DFT results

* chalcopyrite cadmium germanium diphosphide: MACE-MPA-0 (machine-learned potential) conventional cell volume (16 atoms) 371.2 Å³, volume per atom 23.20 Å³
* LaZrRh (space group P4/nmm): r²SCAN+rVV10 volume of the unit cell (6 atoms) 146.4 Å³, volume per atom 24.40 Å³